formula, space group, functional, shortest center-to-vertex distance in the Sn coordination polyhedron [angstrom], longest Sn–neighbour distance in the first coordination sphere [angstrom]
Sr2ZrSnO6, C2/m, PBE, 2.086, 2.093